Computed values

Formula  Space group  Case  Functional  E_vac − E_CBM [eV]  experiment
sodium tetrasulfide(112)  No. 122  half a layer of Na termination above Na and S, from the bulk band edges  DFT-HSE06  1.98  -
ordered W0.4Mo0.6Se2  -  sheet  DFT (LDA)  4.07  -
InGa3Al2N6(100)  No. 5  14.4-Å-thick slab  optPBE-vdW  4.35  -
cinnabar mercuric telluride(11-20)  -  Hg (out of 3 Hg) termination above 2 Te and 3 Hg, from the bulk band edges  DFT-HSE06  4.13  HgTe (F-43m): surface electron affinity 5.5 eV
1:2 ordered perovskite barium nickel niobate(10-11)  -  half a layer of NiO2 termination above BaO, from the bulk band edges  r²SCAN+U  2.23  -
Au3F8(100)  No. 14  F termination above F, F and Au, from the bulk band edges  DFT-HSE06  6.54  -
In3GaO6  Ia-3  (111) surface, ending in 3 O over 3 O and 6 O, from the bulk band edges  DFT-HSE06  4.77  -
MgAlF5(110)  No. 71  half a layer of F termination above F and MgAlF2, from the bulk band edges  DFT-r2SCAN  2.20  -